At the r2SCAN+rVV10 level, Nb3AlN2 [P6_3/mmc] shows a formation energy of -0.92 eV atom⁻¹.